First-principles data

* TaAu$_{5}$ (C2/m): r²SCAN absorptive part of the interband relative permittivity at 0.5 eV 73, absorptive part of the interband relative permittivity at 0.75 eV 54, absorptive part of the interband relative permittivity at 1 eV 43, absorptive part of the interband relative permittivity at 1.25 eV 33, absorptive part of the interband relative permittivity at 1.5 eV 26, absorptive part of the interband relative permittivity at 2 eV 19
* MgZrAgIn (Pmmm): r²SCAN absorptive part of the interband relative permittivity at 0.5 eV 44, absorptive part of the interband relative permittivity at 0.75 eV 29, absorptive part of the interband relative permittivity at 1 eV 21, absorptive part of the interband relative permittivity at 1.25 eV 18, absorptive part of the interband relative permittivity at 1.5 eV 14, absorptive part of the interband relative permittivity at 2 eV 11
* LaMg$_{2}$AuSn (I4mm): r²SCAN absorptive part of the interband relative permittivity at 3 eV 11, absorptive part of the interband relative permittivity at 5 eV 7.6
* Mn$_{6}$Ga$_{2}$C (P4/mmm): r²SCAN absorptive part of the interband relative permittivity at 0.5 eV 34, absorptive part of the interband relative permittivity at 0.75 eV 26, absorptive part of the interband relative permittivity at 1 eV 23, absorptive part of the interband relative permittivity at 1.25 eV 31, absorptive part of the interband relative permittivity at 1.5 eV 23, absorptive part of the interband relative permittivity at 2 eV 18
* IrAl$_{3}$ (P6$_{3}$/mmc): r²SCAN absorptive part of the interband relative permittivity at 0.5 eV 4.6, absorptive part of the interband relative permittivity at 0.75 eV 7.2, absorptive part of the interband relative permittivity at 1 eV 8.9, absorptive part of the interband relative permittivity at 1.25 eV 7.3, absorptive part of the interband relative permittivity at 1.5 eV 6.5, absorptive part of the interband relative permittivity at 2 eV 9.1
* Y$_{4}$PSe$_{3}$ (Cmmm): r²SCAN absorptive part of the interband relative permittivity at 3 eV 2.8, absorptive part of the interband relative permittivity at 5 eV 7.8
* Sr$_{2}$Ir$_{3}$InSn$_{4}$ (P$\bar{4}$m2): r²SCAN absorptive part of the interband relative permittivity at 3 eV 7.8, absorptive part of the interband relative permittivity at 5 eV 7.0
* InNbSeS (P3m1): r²SCAN absorptive part of the interband relative permittivity at 0.5 eV 53, absorptive part of the interband relative permittivity at 0.75 eV 42, absorptive part of the interband relative permittivity at 1 eV 30, absorptive part of the interband relative permittivity at 1.25 eV 10, absorptive part of the interband relative permittivity at 1.5 eV 5.5, absorptive part of the interband relative permittivity at 2 eV 10
* CaSc2Pd4Zn (R-3m): r²SCAN absorptive part of the interband relative permittivity at 3 eV 8.0, absorptive part of the interband relative permittivity at 5 eV 8.4
* SrGaSn (P3m1): r²SCAN absorptive part of the interband relative permittivity at 0.5 eV 0.18, absorptive part of the interband relative permittivity at 0.75 eV 3.6, absorptive part of the interband relative permittivity at 1 eV 8.3, absorptive part of the interband relative permittivity at 1.25 eV 7.9, absorptive part of the interband relative permittivity at 1.5 eV 11, absorptive part of the interband relative permittivity at 2 eV 20
* V$_{2}$RuGa (Immm): r²SCAN absorptive part of the interband relative permittivity at 0.5 eV 74, absorptive part of the interband relative permittivity at 0.75 eV 50, absorptive part of the interband relative permittivity at 1 eV 37, absorptive part of the interband relative permittivity at 1.25 eV 32, absorptive part of the interband relative permittivity at 1.5 eV 26, absorptive part of the interband relative permittivity at 2 eV 28
* CoRhAl$_{2}$ (P4/mmm): r²SCAN absorptive part of the interband relative permittivity at 3 eV 12, absorptive part of the interband relative permittivity at 5 eV 6.1
* MgIr$_{6}$Ga$_{5}$ (Cmmm): r²SCAN absorptive part of the interband relative permittivity at 0.5 eV 18, absorptive part of the interband relative permittivity at 0.75 eV 18, absorptive part of the interband relative permittivity at 1 eV 24, absorptive part of the interband relative permittivity at 1.25 eV 24, absorptive part of the interband relative permittivity at 1.5 eV 20, absorptive part of the interband relative permittivity at 2 eV 17
* FeZn (Pmma): r²SCAN absorptive part of the interband relative permittivity at 3 eV 15, absorptive part of the interband relative permittivity at 5 eV 9.5
* BaLaZn$_{4}$ (P6/mmm): r²SCAN absorptive part of the interband relative permittivity at 0.5 eV 63, absorptive part of the interband relative permittivity at 0.75 eV 39, absorptive part of the interband relative permittivity at 1 eV 28, absorptive part of the interband relative permittivity at 1.25 eV 21, absorptive part of the interband relative permittivity at 1.5 eV 22, absorptive part of the interband relative permittivity at 2 eV 16
* Mo2Ni9Zn (P4/mmm): r²SCAN absorptive part of the interband relative permittivity at 0.5 eV 57, absorptive part of the interband relative permittivity at 0.75 eV 64, absorptive part of the interband relative permittivity at 1 eV 58, absorptive part of the interband relative permittivity at 1.25 eV 55, absorptive part of the interband relative permittivity at 1.5 eV 56, absorptive part of the interband relative permittivity at 2 eV 41
* palladium (I4/mmm): r²SCAN absorptive part of the interband relative permittivity at 3 eV 9.0, absorptive part of the interband relative permittivity at 5 eV 4.8
* Pa$_{3}$Ru$_{2}$RhGa$_{3}$ (P$\bar{6}$2m): r²SCAN absorptive part of the interband relative permittivity at 3 eV 22, absorptive part of the interband relative permittivity at 5 eV 11
* Ag$_{4}$Zn$_{5}$Ga (P4/mmm): r²SCAN absorptive part of the interband relative permittivity at 3 eV 6.4, absorptive part of the interband relative permittivity at 5 eV 2.8
* Ca$_{3}$NiAl$_{3}$Si$_{2}$ (P$\bar{6}$2m): r²SCAN absorptive part of the interband relative permittivity at 0.5 eV 7.3, absorptive part of the interband relative permittivity at 0.75 eV 8.1, absorptive part of the interband relative permittivity at 1 eV 23, absorptive part of the interband relative permittivity at 1.25 eV 36, absorptive part of the interband relative permittivity at 1.5 eV 21, absorptive part of the interband relative permittivity at 2 eV 27
* Ru$_{3}$GaAl$_{2}$ (Cmmm): r²SCAN absorptive part of the interband relative permittivity at 3 eV 12, absorptive part of the interband relative permittivity at 5 eV 5.6
* Y2Ni2In3 (C2/m): r²SCAN absorptive part of the interband relative permittivity at 0.5 eV 64, absorptive part of the interband relative permittivity at 0.75 eV 47, absorptive part of the interband relative permittivity at 1 eV 33, absorptive part of the interband relative permittivity at 1.25 eV 25, absorptive part of the interband relative permittivity at 1.5 eV 19, absorptive part of the interband relative permittivity at 2 eV 19
* Ba$_{2}$AuIn (P4/mmm): r²SCAN absorptive part of the interband relative permittivity at 3 eV 4.5, absorptive part of the interband relative permittivity at 5 eV 4.6
* SrNi$_{3}$Cu$_{9}$ (C2/m): r²SCAN absorptive part of the interband relative permittivity at 3 eV 11, absorptive part of the interband relative permittivity at 5 eV 5.3